First-principles data

r2SCAN meta-GGA gives Sc9Ni5Ge8 (space group Immm, #71) a formation energy of -0.81 eV/atom. r2SCAN shifted to the HSE06 gap gives LaTaON2 (space group P1) a refractive index at 589 nm (at 46° from c) of 2.95, a refractive index at 589 nm (at 37° from a) of 3.09 and a refractive index at 589 nm (at 53° from b) of 3.12. r2SCAN meta-GGA gives TaIrSi (space group Pnma, #62) a density of 15.14 g/cm³, an energy above competing phases of -172 meV/atom, a cohesive energy of 7.46 eV/atom and a states at Fermi level of 0.17 per eV per atom. r2SCAN meta-GGA predicts that NiB (space group Pnma, #62) has an elastic constant (C44) of 137 GPa, an elastic constant (C55) of 122 GPa and an elastic constant (C66) of 123 GPa. r2SCAN+U predicts that MnCr2TeO8 (space group Cmmm) has an elastic constant (C44) of 114 GPa, an elastic constant (C55) of 164 GPa and an elastic constant (C66) of 44.7 GPa. DFT (PBEsol) gives ordered Ge0.75Si0.25O2 (space group R-3, #148) a lowest optical phonon at the zone centre (negative if imaginary) of 177.8 cm⁻¹, a mean lattice thermal conductivity at 300 K of 14.54 W/(m K), a lattice thermal conductivity across the c axis at 300 K of 15.03 W/(m K), a lattice thermal conductivity along the c axis at 300 K of 13.55 W/(m K) and a mean lattice thermal conductivity at 300 K with a single isotope of each element of 14.99 W/(m K). r2SCAN's bands fitted to HSE06's (with spin-orbit coupling) gives InGa18AlN20 (space group Pmm2, #25) (temperature: 300, bands: hse06, carriers: holes, doping: 19) a band gap of the bands used, in HSE06 with spin-orbit coupling of 2.56 eV. r2SCAN meta-GGA predicts that Nb6VRh (space group Pm-3) has a magnetisation of 0.15 T and a spin polarisation at Fermi level of -12 %. HSE06 hybrid DFT gives In2AlN3 (100) (space group I-4m2, #119) (t_film = 10.1 Å) a surface ionization energy of 5.81 eV. r2SCAN+U gives Sr3Fe2NbO9 (space group P-3m1, #164) a states at the Fermi level of 0.085 per eV per atom. r2SCAN meta-GGA gives TaRhCu (space group Ama2) a permittivity at 633 nm (ε1) of 16 and a permittivity at 633 nm (ε2) of 20. r2SCAN+rVV10 with HSE06 band edges predicts that C3H3InO6 (space group P6_3, #173) (remark: only lower bounds) has a p type limit above valence band of 2.15 eV. DFT (PBEsol) predicts that Ir2TlAs2 (space group I4/mmm) has a volume of 20.7 Å³/atom. LDA (VWN) gives ordered Zr0.5Ti0.5B2 (space group Immm, #71) a density of states within about 0.2 eV of the Fermi level of 0.119 states/eV per atom. r2SCAN+U predicts that yttrium iron garnet (Y3Fe5O12) has a calculated band gap of 2.24 eV. When it is measured, the band gap is 3.0 eV. DFT (PBEsol) gives Sc2BiAsO6 (space group R3m, #160) a lowest optical phonon at the zone centre (negative if imaginary) of -39.08 cm⁻¹, a mean electronic relative permittivity of 4.617 and a long-wavelength refractive index (mean over directions) of 2.149.